Computed values

Task: estimate the HSE06 + SOC result for electrons in AgBi₂Se₃Cl [P2₁/m, monoclinic].
Answer: Seebeck coefficient (1e+18 cm⁻³ doping, 300 K) -391 uV/K, Seebeck coefficient (1e+19 cm⁻³ doping, 300 K) -206 uV/K, Seebeck coefficient (1e+20 cm⁻³ doping, 300 K) -105 uV/K and Seebeck coefficient (1e+21 cm⁻³ doping, 300 K) -25 uV/K

Task: estimate the r2SCAN + SOC result for electrons in Ba₂InO₃Cl [P4/nmm, tetragonal].
Answer: Seebeck coefficient (1e+18 cm⁻³ doping, 300 K) -378 uV/K, Seebeck coefficient (1e+19 cm⁻³ doping, 300 K) -190 uV/K and Seebeck coefficient (1e+20 cm⁻³ doping, 300 K) -61 uV/K

Q: What does HSE06 + SOC give for holes in NaBaSbS₃ [P2₁/c, monoclinic]?
A: The Seebeck coefficient (1e+18 cm⁻³ doping, 300 K) is 515 uV/K, the Seebeck coefficient (1e+19 cm⁻³ doping, 300 K) is 319 uV/K, the Seebeck coefficient (1e+20 cm⁻³ doping, 300 K) is 146 uV/K and the Seebeck coefficient (1e+21 cm⁻³ doping, 300 K) is 45 uV/K.

Task: estimate the r2SCAN + SOC result for holes in CsNdTa2O7 [P4/mmm].
Answer: Seebeck coefficient (1e+18 cm⁻³ doping, 300 K) 684 uV/K, Seebeck coefficient (1e+19 cm⁻³ doping, 300 K) 486 uV/K, Seebeck coefficient (1e+20 cm⁻³ doping, 300 K) 289 uV/K and Seebeck coefficient (1e+21 cm⁻³ doping, 300 K) 107 uV/K

Q: What does r2SCAN + SOC give for holes in Na₃In(PO₄)₂ [C2/m, monoclinic]?
A: The Seebeck coefficient (1e+18 cm⁻³ doping, 300 K) is 607 uV/K, the Seebeck coefficient (1e+19 cm⁻³ doping, 300 K) is 410 uV/K, the Seebeck coefficient (1e+20 cm⁻³ doping, 300 K) is 220 uV/K and the Seebeck coefficient (1e+21 cm⁻³ doping, 300 K) is 85 uV/K.

Task: estimate the r2SCAN + SOC result for electrons in Ba₂YGeS₅ [Cmc2₁, orthorhombic] (remark: The undoped crystal's own electrons and holes change the coefficient by 10 μV/K or more up to 10²⁰ per cm³ at 300 K, up to 10²¹ at 600 K and up to 10²¹ at 900 K, and the second set's often at heavier doping and lower temperature too. Those values, of which some even have their sign reversed, hang on the overlap, and on giving electrons and holes the same relaxation time. r2SCAN can close a real gap. HSE06 gives these bands no gap).
Answer: Seebeck coefficient (1e+18 cm⁻³ doping, 300 K) 1 uV/K, Seebeck coefficient (1e+19 cm⁻³ doping, 300 K) 1 uV/K, Seebeck coefficient (1e+20 cm⁻³ doping, 300 K) 1 uV/K and Seebeck coefficient (1e+21 cm⁻³ doping, 300 K) 1 uV/K

Q: What does HSE06 + SOC give for electrons in GeSb₄S₇ [P2₁/m, monoclinic]?
A: The Seebeck coefficient (1e+18 cm⁻³ doping, 300 K) is -448 uV/K, the Seebeck coefficient (1e+19 cm⁻³ doping, 300 K) is -257 uV/K, the Seebeck coefficient (1e+20 cm⁻³ doping, 300 K) is -94 uV/K and the Seebeck coefficient (1e+21 cm⁻³ doping, 300 K) is -27 uV/K.

Task: estimate the HSE06 result for electrons in corundum-type thulium sesquisulfide.
Answer: Seebeck coefficient (1e+18 cm⁻³ doping, 300 K) -687 uV/K, Seebeck coefficient (1e+19 cm⁻³ doping, 300 K) -489 uV/K, Seebeck coefficient (1e+20 cm⁻³ doping, 300 K) -293 uV/K and Seebeck coefficient (1e+21 cm⁻³ doping, 300 K) -106 uV/K

Q: What does HSE06 + SOC give for electrons in AuInSnS3 [Cmcm]?
A: The Seebeck coefficient (1e+18 cm⁻³ doping, 300 K) is -538 uV/K, the Seebeck coefficient (1e+19 cm⁻³ doping, 300 K) is -342 uV/K, the Seebeck coefficient (1e+20 cm⁻³ doping, 300 K) is -157 uV/K and the Seebeck coefficient (1e+21 cm⁻³ doping, 300 K) is -42 uV/K.

Task: estimate the HSE06 + SOC result for electrons in 6R-calcium disilicide [R3̄m, rhombohedral].
Answer: Seebeck coefficient (1e+18 cm⁻³ doping, 300 K) -11 uV/K, Seebeck coefficient (1e+19 cm⁻³ doping, 300 K) -11 uV/K and Seebeck coefficient (1e+20 cm⁻³ doping, 300 K) -10 uV/K

Q: What does r2SCAN + SOC give for holes in strontium yttrate (SrY₂O₄) [Pnma, orthorhombic]?
A: The Seebeck coefficient (1e+18 cm⁻³ doping, 300 K) is 643 uV/K, the Seebeck coefficient (1e+19 cm⁻³ doping, 300 K) is 446 uV/K, the Seebeck coefficient (1e+20 cm⁻³ doping, 300 K) is 256 uV/K and the Seebeck coefficient (1e+21 cm⁻³ doping, 300 K) is 106 uV/K.

Q: What does r2SCAN + SOC give for electrons in ordered Mg₀.₅Cd₀.₂₅Zn₀.₂₅Se [I4̄2m, tetragonal]?
A: The Seebeck coefficient (1e+18 cm⁻³ doping, 300 K) is -270 uV/K, the Seebeck coefficient (1e+19 cm⁻³ doping, 300 K) is -105 uV/K and the Seebeck coefficient (1e+20 cm⁻³ doping, 300 K) is -28 uV/K.

Q: What does HSE06 + SOC give for electrons in jeremejevite Al₆(BO₃)₅F₃?
A: The Seebeck coefficient (1e+18 cm⁻³ doping, 300 K) is -422 uV/K, the Seebeck coefficient (1e+19 cm⁻³ doping, 300 K) is -230 uV/K and the Seebeck coefficient (1e+20 cm⁻³ doping, 300 K) is -78 uV/K.

Task: estimate the r2SCAN + SOC result for electrons in KBN₂H₆ [P2₁, monoclinic].
Answer: Seebeck coefficient (1e+18 cm⁻³ doping, 300 K) -596 uV/K, Seebeck coefficient (1e+19 cm⁻³ doping, 300 K) -399 uV/K, Seebeck coefficient (1e+20 cm⁻³ doping, 300 K) -209 uV/K and Seebeck coefficient (1e+21 cm⁻³ doping, 300 K) -67 uV/K

Q: What does r2SCAN + SOC give for holes in ordered PbZr₀.₄Ti₀.₆O₃ [Pmm2, orthorhombic]?
A: The Seebeck coefficient (1e+18 cm⁻³ doping, 300 K) is 489 uV/K, the Seebeck coefficient (1e+19 cm⁻³ doping, 300 K) is 295 uV/K, the Seebeck coefficient (1e+20 cm⁻³ doping, 300 K) is 122 uV/K and the Seebeck coefficient (1e+21 cm⁻³ doping, 300 K) is 37 uV/K.

Task: estimate the HSE06 + SOC result for holes in Cu2MoSe4 [I-42m].
Answer: Seebeck coefficient (1e+18 cm⁻³ doping, 300 K) 515 uV/K, Seebeck coefficient (1e+19 cm⁻³ doping, 300 K) 319 uV/K, Seebeck coefficient (1e+20 cm⁻³ doping, 300 K) 147 uV/K and Seebeck coefficient (1e+21 cm⁻³ doping, 300 K) 65 uV/K

Task: estimate the r2SCAN + SOC result for holes in ordered InSe₀.₇₅S₀.₂₅ [P6₃mc, hexagonal] (remark: The undoped crystal's own electrons and holes change the coefficient by 10 μV/K or more up to 10¹⁸ per cm³ at 900 K, and the second set's often at heavier doping and lower temperature too. Those values hang on the gap, and on giving electrons and holes the same relaxation time. r2SCAN usually makes a gap too narrow. HSE06 gives these bands a gap of 1.25 eV).
Answer: Seebeck coefficient (1e+18 cm⁻³ doping, 300 K) 459 uV/K and Seebeck coefficient (1e+19 cm⁻³ doping, 300 K) 268 uV/K

Q: What does r2SCAN + SOC give for electrons in ordered Hg₀.₅Zn₀.₅Se [Cm, monoclinic] (remark: The undoped crystal's own electrons and holes change the coefficient by 10 μV/K or more up to 10¹⁸ per cm³ at 900 K, and the second set's often at heavier doping and lower temperature too. Those values hang on the gap, and on giving electrons and holes the same relaxation time. r2SCAN usually makes a gap too narrow. HSE06 gives these bands a gap of 0.84 eV)?
A: The Seebeck coefficient (1e+18 cm⁻³ doping, 300 K) is -135 uV/K and the Seebeck coefficient (1e+19 cm⁻³ doping, 300 K) is -45 uV/K.

Task: estimate the HSE06 + SOC result for electrons in RhSiTe [P2₁/c, monoclinic].
Answer: Seebeck coefficient (1e+18 cm⁻³ doping, 300 K) -413 uV/K, Seebeck coefficient (1e+19 cm⁻³ doping, 300 K) -228 uV/K, Seebeck coefficient (1e+20 cm⁻³ doping, 300 K) -118 uV/K and Seebeck coefficient (1e+21 cm⁻³ doping, 300 K) -78 uV/K

Q: What does r2SCAN + SOC give for holes in PdGeS₃ [C2/m, monoclinic] (remark: The undoped crystal's own electrons and holes change the coefficient by 10 μV/K or more up to 10¹⁸ per cm³ at 900 K, and the second set's often at heavier doping and lower temperature too. Those values hang on the gap, and on giving electrons and holes the same relaxation time. r2SCAN usually makes a gap too narrow)?
A: The Seebeck coefficient (1e+18 cm⁻³ doping, 300 K) is 557 uV/K, the Seebeck coefficient (1e+19 cm⁻³ doping, 300 K) is 360 uV/K, the Seebeck coefficient (1e+20 cm⁻³ doping, 300 K) is 176 uV/K and the Seebeck coefficient (1e+21 cm⁻³ doping, 300 K) is 69 uV/K.

Q: What does r2SCAN + SOC give for electrons in ditin trioxide (Sn₂O₃) [C2/m, monoclinic]?
A: The Seebeck coefficient (1e+18 cm⁻³ doping, 300 K) is -424 uV/K, the Seebeck coefficient (1e+19 cm⁻³ doping, 300 K) is -232 uV/K, the Seebeck coefficient (1e+20 cm⁻³ doping, 300 K) is -79 uV/K and the Seebeck coefficient (1e+21 cm⁻³ doping, 300 K) is -39 uV/K.

Task: estimate the HSE06 + SOC result for holes in Mg4TeSe3 [R3m].
Answer: Seebeck coefficient (1e+18 cm⁻³ doping, 300 K) 446 uV/K, Seebeck coefficient (1e+19 cm⁻³ doping, 300 K) 248 uV/K, Seebeck coefficient (1e+20 cm⁻³ doping, 300 K) 67 uV/K and Seebeck coefficient (1e+21 cm⁻³ doping, 300 K) 20 uV/K

Task: estimate the r2SCAN + SOC result for holes in Ga(NH₃)F₃ [Aem2, orthorhombic] (remark: The holes are so heavy that they may hop rather than move in bands, which the calculation assumes).
Answer: Seebeck coefficient (1e+18 cm⁻³ doping, 300 K) 824 uV/K, Seebeck coefficient (1e+19 cm⁻³ doping, 300 K) 626 uV/K, Seebeck coefficient (1e+20 cm⁻³ doping, 300 K) 428 uV/K and Seebeck coefficient (1e+21 cm⁻³ doping, 300 K) 233 uV/K

Q: What does r2SCAN + SOC give for holes in NH4LiBeF4 [Pna21] (remark: The holes are so heavy that they may hop rather than move in bands, which the calculation assumes)?
A: The Seebeck coefficient (1e+18 cm⁻³ doping, 300 K) is 796 uV/K, the Seebeck coefficient (1e+19 cm⁻³ doping, 300 K) is 598 uV/K, the Seebeck coefficient (1e+20 cm⁻³ doping, 300 K) is 400 uV/K and the Seebeck coefficient (1e+21 cm⁻³ doping, 300 K) is 203 uV/K.